formula  symmetry  case  theory  remark  result
Ti2O(PO4)2  P-1  titanium-site gallium, Wyckoff position 2i (0.14, 0.38, 0.31), at the chemical potential limit that most favours the defect  r2SCAN with HSE06 band edges  further charges may be stable  formation energy at the VBM for charge state +1 1.55 eV; formation energy at the VBM for charge state 0 1.29 eV; formation energy at the VBM for charge state -1 2.97 eV
MgZn2Te3  Cc  Te vacancy, site 4a at 0.37 0.24 0.63, in the growth that favours it most  r2SCAN+rVV10 with HSE06 band edges  further charges may be stable  formation energy at the VBM for charge state +2 0.36 eV; formation energy at the VBM for charge state +1 1.79 eV; formation energy at the VBM for charge state 0 2.64 eV
BaGe2O5  Cmce  barium-site erbium, defect formation energy minimized over growth conditions  r2SCAN with HSE06 band edges  further charges may be stable  formation energy at the VBM for charge state +1 -1.27 eV; formation energy at the VBM for charge state -1 6.68 eV
Li3SbO4  P2/c  oxygen self-interstitial, defect formation energy minimized over growth conditions  r2SCAN with HSE06 band edges  further charges may be stable  formation energy at the VBM for charge state 0 3.29 eV; formation energy at the VBM for charge state -1 7.45 eV; formation energy at the VBM for charge state -2 11.52 eV
KSi2P3  C2/c  missing potassium atom, 8f site at (0.08, 0.19, 0.07), most favorable growth conditions for the defect  r2SCAN with HSE06 band edges  further charges may be stable  formation energy at the VBM for charge state 0 1.10 eV; formation energy at the VBM for charge state -1 1.45 eV
AgCu2NbSe4  P-42m  antisite copper on the niobium sublattice, defect formation energy minimized over growth conditions  r2SCAN+rVV10 with HSE06 band edges  -  formation energy at the VBM for charge state -2 4.56 eV; formation energy at the VBM for charge state -3 6.87 eV; formation energy at the VBM for charge state -4 9.46 eV
InP  -  indium-site lithium, defect formation energy minimized over growth conditions  r2SCAN+rVV10 with HSE06 band edges  further charges may be stable  formation energy at the VBM for charge state 0 2.96 eV; formation energy at the VBM for charge state -1 3.01 eV; formation energy at the VBM for charge state -2 3.19 eV
CaZr2TeO8  Cmmm  antisite zirconium on the calcium sublattice, defect formation energy minimized over growth conditions  r2SCAN with HSE06 band edges  further charges may be stable  formation energy at the VBM for charge state +2 -3.85 eV; formation energy at the VBM for charge state +1 -1.09 eV; formation energy at the VBM for charge state 0 1.02 eV